Calculated properties

| compound | space group | case | functional | result |
|---|---|---|---|---|
| BaSnTe2 | R-3m | temperature: 600, carriers: holes, doping: 19 | GGA-PBEsol | deformation potential constant for holes 1.5 eV; optical dielectric constant (AMSET input) 11.7; DC dielectric constant specified in the AMSET settings 32.3; effective polar phonon energy 15 meV |
| Mg2TeI2 | R-3m, No. 166 | - | strained cells' levels (r2SCAN, without spin-orbit coupling) | deformation potential constant for holes 2.5 eV |
| Ga2GeI2 | I-4m2, No. 119 | temperature: 300, bands: hse06, carriers: holes, doping: 19 | strained cells' levels (r2SCAN, without spin-orbit coupling) | deformation potential constant for holes 2.9 eV |